Computed values

Compound, Symmetry, Functional, Result
ordered Ta0.5Nb0.5P, P4/mmm, PBEsol, unit-cell volume (4 atoms) 63.18 Å³; volume per atom 15.80 Å³
YPd2Sn2, P4/nmm, HSEsol, conventional cell volume 209.3 Å³; number of atoms in the cell 10
Na3Li(N3)4, P422, r2SCAN, cell volume V 191.5 Å³; number of formula units Z 1
Y3GaAl2N6, P3m1, PET-OMat-S (machine-learned potential), cell volume (Z = 2) 351.4 Å³
Cs3Sb2I9, P-3m1, r2SCAN, unit cell volume (14 atoms) 665.1 Å³
CuCNTe, P6_3mc, PBEsol+D3, volume of the unit cell 183.3 Å³; number of atoms in the cell 8
CuZnBi, F-43m, PET-OMat-S (machine-learned potential), conventional cell volume 250.8 Å³; number of formula units Z 4
AgPtIn3, P2/m, r2SCAN, unit cell volume 211.7 Å³; number of formula units Z 2; volume per atom 21.17 Å³
Sr2Zn3Al5, Ibam, r2SCAN, volume of the conventional unit cell 833.2 Å³; number of atoms in the cell 40
Ta2Nb5WC2N6, I4mm, LDA, cell volume 333.3 Å³; number of formula units Z 2; volume per atom 10.41 Å³
SmGdSe3, Pnma, PBE+U, unit-cell volume (Z = 4) 517.8 Å³
ZnAl2SiN4, Cm, r2SCAN, conventional cell volume 496.3 Å³; number of formula units Z 6
TaW, Cmme, PET-OMAD-S (machine-learned potential), unit cell volume (Z = 4) 132.8 Å³
Li2ZnSiSe4, I-4, HSEsol, cell volume V 355.0 Å³; number of formula units Z 2
YbCuAl, P-62m, r2SCAN, volume of the conventional unit cell 168.2 Å³; number of atoms in the cell 9
Au2SeCl2, P-1, PBEsol, cell volume (10 atoms) 236.0 Å³
ZrPd6In, P4/mmm, r2SCAN, volume of the conventional unit cell 127.9 Å³; number of atoms in the cell 8
Al5InN6, P31m, PET-OMAD-S (machine-learned potential), unit cell volume (12 atoms) 134.3 Å³
Sr5La7Cu12O36, P-42m, r2SCAN, unit cell volume 676.2 Å³; number of formula units Z 1
ordered Sn0.5Si0.5O2, Cmmm, PBEsol, cell volume 119.5 Å³; number of atoms in the cell 12; volume per atom 9.954 Å³
BaZnOS, Cmcm, r²SCAN0, cell volume V 310.2 Å³; number of formula units Z 4; volume per atom 19.39 Å³
ScMgNi2H6, Amm2, r2SCAN, unit-cell volume (20 atoms) 155.6 Å³
Sc2GaC2, I4/mmm, r²SCAN+rVV10, volume of the unit cell 136.5 Å³; number of formula units Z 2
Ga5P2AsSb2, I-4m2, r²SCAN+SOC, volume of the conventional unit cell 479.4 Å³; number of formula units Z 2
hexagonal Y3Ge5, P-62c, r2SCAN, unit cell volume (Z = 2) 343.7 Å³
La2IrBr, R-3m, r²SCAN+rVV10, "unit-cell volume (hexagonal axes, Z = 3) 352.7 Å³; volume per atom 29.39 Å³"
WPt2, Cmcm, r²SCAN+SOC, unit cell volume (12 atoms) 182.2 Å³
Al3BAs4, P-43m, revTPSS, unit-cell volume (8 atoms) 163.9 Å³; volume per atom 20.48 Å³
Sc3NiPt2, P-3m1, PBEsol, unit cell volume 100.4 Å³; number of atoms in the cell 6
Sc6Fe16Si7, I4/mmm, r2SCAN, cell volume (58 atoms) 791.7 Å³
SnSi3O8, C2/m, LDA, volume of the conventional unit cell 208.6 Å³; number of formula units Z 2
Cd3SiO5 (tricadmium silicate), P4/nmm, r2SCAN, unit cell volume 232.9 Å³; number of atoms in the cell 18